Within DFT-r2SCAN, the scandium gold aluminum germanide Sc3AuAl3Ge2 [P-62m, No. 189] is found to have a magnitude of CQ(Al) of 2.56 MHz, a highest ν_NQR(Al) of 0.766 MHz, an EFG Vzz (Ge) of -7.09 ×10²¹ V/m², an EFG asymmetry (Ge) of 0.00, a magnitude of CQ(Ge) of 33.6 MHz and a highest ν_NQR(Ge) of 5.60 MHz.
C19H7BF10O [P-1, No. 2] was studied in r2SCAN+rVV10, where its C 2p orbital occupancy per atom equals 2.6, its band center ε_2p − E_VBM of occupied C states equals -5.07 eV, its H 1s orbital occupancy per atom equals 0.7, its band center ε_1s − E_VBM of occupied H states equals -5.09 eV, its B 2p orbital occupancy per atom equals 1.5 and its band center ε_2p − E_VBM of occupied B states equals -4.86 eV.
Within DFT-r2SCAN, the (110) face of wurtzite-derived Zn3MoN4 is found to have a specific surface energy of 1.0 J m-2.
Holes in half-Heusler YPdBi [F-43m] was studied in HSE06 + spin-orbit coupling, where its maximum power factor per unit relaxation time (PF/τ) for Seebeck magnitudes ≥ 100 μV/K at 600 K equals 8.9 ×10¹⁰ W/(m K² s) and its maximum power factor per unit relaxation time (PF/τ) for Seebeck magnitudes ≥ 100 μV/K at 900 K equals 15 ×10¹⁰ W/(m K² s).